Simulation summary

potassium tetraperoxoniobate [I-42m], p-type conduction
functional: HSE06 + SOC
remark: The holes are so heavy that they may hop rather than move in bands, which the calculation assumes
thermoelectric power at 900 K and a carrier density of 1e+18 cm⁻³: 828 uV/K
thermoelectric power at 900 K and a carrier density of 1e+19 cm⁻³: 629 uV/K
thermoelectric power at 900 K and a carrier density of 1e+20 cm⁻³: 431 uV/K
thermoelectric power at 900 K and a carrier density of 1e+21 cm⁻³: 232 uV/K

Bi6WO12 [R-3], p-type conduction
functional: HSE06 + SOC
thermoelectric power at 900 K and a carrier density of 1e+18 cm⁻³: 715 uV/K
thermoelectric power at 900 K and a carrier density of 1e+19 cm⁻³: 517 uV/K
thermoelectric power at 900 K and a carrier density of 1e+20 cm⁻³: 321 uV/K
thermoelectric power at 900 K and a carrier density of 1e+21 cm⁻³: 140 uV/K

SrBe3O4 [P-62c], electrons in the conduction band
functional: r²SCAN + SOC
thermoelectric power at 900 K and a carrier density of 1e+18 cm⁻³: -551 uV/K
thermoelectric power at 900 K and a carrier density of 1e+19 cm⁻³: -354 uV/K
thermoelectric power at 900 K and a carrier density of 1e+20 cm⁻³: -171 uV/K

LiNbF6 [R-3], holes
functional: r²SCAN + SOC
remark: The holes are so heavy that they may hop rather than move in bands, which the calculation assumes
thermoelectric power at 900 K and a carrier density of 1e+18 cm⁻³: 953 uV/K
thermoelectric power at 900 K and a carrier density of 1e+19 cm⁻³: 755 uV/K
thermoelectric power at 900 K and a carrier density of 1e+20 cm⁻³: 556 uV/K
thermoelectric power at 900 K and a carrier density of 1e+21 cm⁻³: 358 uV/K

CaMg2Bi2 [P-3m1], electrons
functional: HSE06 + SOC
thermoelectric power at 900 K and a carrier density of 1e+18 cm⁻³: -194 uV/K
thermoelectric power at 900 K and a carrier density of 1e+19 cm⁻³: -420 uV/K
thermoelectric power at 900 K and a carrier density of 1e+20 cm⁻³: -263 uV/K
thermoelectric power at 900 K and a carrier density of 1e+21 cm⁻³: -101 uV/K

Ca2Ti3O8 [C2/m], holes
functional: r²SCAN + SOC
thermoelectric power at 900 K and a carrier density of 1e+18 cm⁻³: 839 uV/K
thermoelectric power at 900 K and a carrier density of 1e+19 cm⁻³: 640 uV/K
thermoelectric power at 900 K and a carrier density of 1e+20 cm⁻³: 442 uV/K
thermoelectric power at 900 K and a carrier density of 1e+21 cm⁻³: 245 uV/K

spinel magnesium orthogermanate, electrons in the conduction band
functional: r²SCAN + SOC
thermoelectric power at 900 K and a carrier density of 1e+18 cm⁻³: -504 uV/K
thermoelectric power at 900 K and a carrier density of 1e+19 cm⁻³: -308 uV/K
thermoelectric power at 900 K and a carrier density of 1e+20 cm⁻³: -132 uV/K

SrIr2Ge2 [I4/mmm], p-type conduction
functional: r²SCAN + SOC
remark: The undoped crystal's own electrons and holes change the coefficient by 10 μV/K or more up to 10²¹ per cm³ at 300 K, up to 10²¹ at 600 K and up to 10²¹ at 900 K, and the second set's often at heavier doping and lower temperature too. Those values, of which some even have their sign reversed, hang on the overlap, and on giving electrons and holes the same relaxation time. HSE06 gives these bands no gap
thermoelectric power at 900 K and a carrier density of 1e+18 cm⁻³: -2 uV/K
thermoelectric power at 900 K and a carrier density of 1e+19 cm⁻³: -2 uV/K
thermoelectric power at 900 K and a carrier density of 1e+20 cm⁻³: -2 uV/K
thermoelectric power at 900 K and a carrier density of 1e+21 cm⁻³: -2 uV/K